Simulation summary

AlGaCuNb [#47] by r²SCAN -> absolute value of eQV_zz/h at the copper nucleus 24.7 MHz, highest zero-field quadrupole resonance frequency of the Cu nuclei 12.5 MHz, EFG tensor eigenvalue V_zz for Ga 8.73 ×10²¹ V/m², quadrupole asymmetry parameter for gallium 0.19, absolute value of eQV_zz/h at the gallium nucleus 36.1 MHz, highest zero-field quadrupole resonance frequency of the Ga nuclei 18.2 MHz
scheelite-type ZnCaF₄ by r²SCAN -> absolute value of eQV_zz/h at the zinc nucleus 9.05 MHz, highest zero-field quadrupole resonance frequency of the Zn nuclei 2.72 MHz, EFG tensor eigenvalue V_zz for F 6.54 ×10²¹ V/m², quadrupole asymmetry parameter for fluorine 0.23
SrZn3Al2 [Cmcm] by r²SCAN -> absolute value of eQV_zz/h at the aluminum nucleus 3.38 MHz, highest zero-field quadrupole resonance frequency of the Al nuclei 1.01 MHz
AlCsSi₃O₈ [#2] by r²SCAN -> absolute value of eQV_zz/h at the aluminum nucleus 3.23 MHz, highest zero-field quadrupole resonance frequency of the Al nuclei 0.884 MHz